First-principles data

Calculations on TaPt$_3$ (P2$_1$/m, monoclinic) with r²SCAN yield a n(Ta 5d) per atom summed over filled states of 3.8, an occupied Ta 5d band center relative to the Fermi level of -3.81 eV, a n(Pt 5d) per atom summed over filled states of 8.9 and an occupied Pt 5d band center relative to the Fermi level of -4.00 eV. With r²SCAN, we obtain for Ti2AgGa3 (Imm2) a n(Ti 3d) per atom summed over filled states of 2.9, an occupied Ti 3d band center relative to the Fermi level of -1.62 eV, a n(Ag 4d) per atom summed over filled states of 9.7, an occupied Ag 4d band center relative to the Fermi level of -5.99 eV, a n(Ga 4s) per atom summed over filled states of 1.1 and an occupied Ga 4s band center relative to the Fermi level of -7.48 eV. Calculations on La2RhN3 (Immm) with r²SCAN yield a n(La 5d) per atom summed over filled states of 1.5, an occupied La 5d band center relative to the Fermi level of -2.19 eV, a n(La 4f) per atom summed over filled states of 0.2, an occupied La 4f band center relative to the Fermi level of -1.38 eV, a n(Rh 4d) per atom summed over filled states of 7.5 and an occupied Rh 4d band center relative to the Fermi level of -3.06 eV. Calculations on Cs$_6$TlSb$_3$ (P2$_1$/m, monoclinic) with r2SCAN+rVV10 yield a n(Cs 5p) per atom summed over filled states of 6.0, a VBM-referenced center of mass of the occupied Cs 5p partial DOS of -9.78 eV, a n(Tl 6s) per atom summed over filled states of 1.4, a VBM-referenced center of mass of the occupied Tl 6s partial DOS of -6.36 eV, a n(Tl 6p) per atom summed over filled states of 2.0 and a n(Sb 5s) per atom summed over filled states of 1.7. With r²SCAN, we obtain for K$_4$V$_2$O$_5$S$_2$ (C2/m, monoclinic) a n(K 3p) per atom summed over filled states of 6.0, a VBM-referenced center of mass of the occupied K 3p partial DOS of -12.72 eV, a n(V 3d) per atom summed over filled states of 3.1, a VBM-referenced center of mass of the occupied V 3d partial DOS of -3.67 eV, a n(O 2p) per atom summed over filled states of 4.8 and a VBM-referenced center of mass of the occupied O 2p partial DOS of -3.12 eV. With r²SCAN, we obtain for Y$_3$GaC (Imma, orthorhombic) a n(Y 4d) per atom summed over filled states of 1.9, a n(Ga 4s) per atom summed over filled states of 1.2, an occupied Ga 4s band center relative to the Fermi level of -5.87 eV, a n(Ga 4p) per atom summed over filled states of 2.7, an occupied Ga 4p band center relative to the Fermi level of -1.26 eV and a n(C 2p) per atom summed over filled states of 3.4. Calculations on NiPS (Pca21) with r²SCAN yield a n(Ni 3d) per atom summed over filled states of 8.7, an occupied Ni 3d band center relative to the Fermi level of -3.12 eV, a n(P 3p) per atom summed over filled states of 3.4, an occupied P 3p band center relative to the Fermi level of -4.72 eV, a n(S 3p) per atom summed over filled states of 4.5 and an occupied S 3p band center relative to the Fermi level of -5.00 eV. Calculations on LaCuSi (I4$_1$md, tetragonal) with r²SCAN yield a n(La 5d) per atom summed over filled states of 2.2, an occupied La 5d band center relative to the Fermi level of -2.35 eV, a n(La 4f) per atom summed over filled states of 0.2, an occupied La 4f band center relative to the Fermi level of -1.65 eV, a n(Cu 3d) per atom summed over filled states of 9.7 and an occupied Cu 3d band center relative to the Fermi level of -3.42 eV. Calculations on Sr$_2$LaIn$_3$ (Cmmm, orthorhombic) with r²SCAN yield a n(In 5p) per atom summed over filled states of 2.4 and an occupied In 5p band center relative to the Fermi level of -1.35 eV. Calculations on C$_{11}$H$_8$Fe$_2$O$_7$Te$_2$ (P-1, triclinic) with r2SCAN+rVV10 yield a n(Fe 3d) per atom summed over filled states of 6.9, a VBM-referenced center of mass of the occupied Fe 3d partial DOS of -1.74 eV, a n(H 1s) per atom summed over filled states of 0.6, a VBM-referenced center of mass of the occupied H 1s partial DOS of -5.33 eV, a n(C 2p) per atom summed over filled states of 2.5 and a VBM-referenced center of mass of the occupied C 2p partial DOS of -5.41 eV. Calculations on Na$_4$Y$_3$SbTe$_8$ (R-3m, rhombohedral) with r2SCAN+rVV10 yield a n(Te 5p) per atom summed over filled states of 4.8 and a VBM-referenced center of mass of the occupied Te 5p partial DOS of -1.71 eV. Calculations on Sr$_2$RhSi$_3$ (Fmmm, orthorhombic) with r²SCAN yield a n(Rh 4d) per atom summed over filled states of 8.6, an occupied Rh 4d band center relative to the Fermi level of -2.23 eV, a n(Si 3p) per atom summed over filled states of 3.2 and an occupied Si 3p band center relative to the Fermi level of -2.68 eV. With r²SCAN, we obtain for Ni$_{12}$Ga$_3$Ge (P4/mmm, tetragonal) a n(Ni 3d) per atom summed over filled states of 8.8, an occupied Ni 3d band center relative to the Fermi level of -2.00 eV, a n(Ga 4s) per atom summed over filled states of 1.3, an occupied Ga 4s band center relative to the Fermi level of -7.41 eV, a n(Ga 4p) per atom summed over filled states of 2.5 and an occupied Ga 4p band center relative to the Fermi level of -4.35 eV. With r2SCAN+rVV10, we obtain for C$_9$H$_{11}$ClFNPd (P-1, triclinic) a n(C 2p) per atom summed over filled states of 2.9, a VBM-referenced center of mass of the occupied C 2p partial DOS of -5.13 eV, a n(Cl 3p) per atom summed over filled states of 5.5, a VBM-referenced center of mass of the occupied Cl 3p partial DOS of -2.79 eV, a n(F 2p) per atom summed over filled states of 5.3 and a VBM-referenced center of mass of the occupied F 2p partial DOS of -6.27 eV. Calculations on Ta$_2$V$_3$Si$_4$ (P2$_1$/c, monoclinic) with r²SCAN yield a n(Ta 5d) per atom summed over filled states of 4.2, an occupied Ta 5d band center relative to the Fermi level of -3.34 eV, a n(V 3d) per atom summed over filled states of 4.1, an occupied V 3d band center relative to the Fermi level of -2.39 eV, a n(Si 3p) per atom summed over filled states of 2.9 and an occupied Si 3p band center relative to the Fermi level of -4.49 eV. With r2SCAN+U, we obtain for CeNi(BO$_3$)$_2$ (R-3, rhombohedral) a n(B 2p) per atom summed over filled states of 1.0, a VBM-referenced center of mass of the occupied B 2p partial DOS of -4.59 eV, a n(O 2p) per atom summed over filled states of 4.9 and a VBM-referenced center of mass of the occupied O 2p partial DOS of -2.96 eV.